Computed values

Compound	Symmetry	Functional	Result
Ni3Sn-type Al$_{3}$La	-	r2SCAN	unit cell volume 179.3 Å³; number of atoms in the cell 8
V$_{4}$MgSe$_{8}$	C2/m	r2SCAN	unit cell volume 550.9 Å³; number of formula units Z 2; volume per atom 21.19 Å³
AlZnAgPd	F$\bar{4}$3m	optB88-vdW	unit cell volume 248.1 Å³; number of atoms in the cell 16; volume per atom 15.51 Å³
Lu2Al3P3S3	Pmm2	r2SCAN	unit cell volume (Z = 1) 273.7 Å³
TiZrVN$_{3}$	I4mm	PBEsol	unit cell volume (12 atoms) 120.6 Å³
HfMgO$_{3}$	R3c	HSE06	unit cell volume (hexagonal axes, Z = 6) 341.1 Å³; volume per atom 11.37 Å³
DyCuAl3	I4mm	r2SCAN	unit cell volume 179.5 Å³; number of formula units Z 2; volume per atom 17.95 Å³
hexagonal CdSe	-	PBE	unit cell volume 118.5 Å³; number of formula units Z 2; volume per atom 29.62 Å³
Ga$_{3}$TiO$_{6}$	R3	SevenNet-l3i5 (machine-learned potential)	unit cell volume (hexagonal axes) 310.9 Å³; number of atoms in the cell 30; volume per atom 10.36 Å³
9R perovskite BaSiO$_{3}$	-	HSE06	unit cell volume (hexagonal axes, 45 atoms) 528.8 Å³
SnGeO$_{4}$	Cmmm	rigid-ion Morse (force field)	unit cell volume 127.6 Å³; number of formula units Z 2
Ga$_{4}$InP$_{2}$As$_{3}$	R3m	PBEsol	unit cell volume (hexagonal axes) 680.0 Å³; number of formula units Z 3; volume per atom 22.67 Å³